First-principles data

Hg3 Li4 Sb1 (I4/mmm) by r2SCAN+rVV10 -> W$_{ad}$ on Mg(0001) (r²SCAN+rVV10) 0.99 J/m², adhesion-to-cohesion ratio for contact with magnesium (0001) at the r²SCAN-rVV10 level 0.70